Q: What does r²SCAN give for Al at infinite dilution in Ga2CoZr6 (P-62m) (remark: it replaces Ga; with a chemical potential of -1.59 eV for the replaced atom)?
A: The heat of solution from its element is -1.22 eV.

Task: estimate the r²SCAN result for Si at infinite dilution in Zn20Ni2Zr (Fd-3m) (remark: it replaces Zn; with a chemical potential of -0.14 eV for the replaced atom).
Answer: heat of solution from its element 0.25 eV

Task: estimate the r²SCAN result for La at infinite dilution in FeB-type TiSi (Pnma) (remark: it replaces Ti; with a chemical potential of -1.54 eV for the replaced atom).
Answer: heat of solution from its element 1.80 eV

Q: What does r²SCAN give for a dilute As solute in FeB-type HfSi (Pnma) (remark: it replaces Si; with a chemical potential of -0.93 eV for the replaced atom)?
A: The heat of solution from its element is -0.48 eV.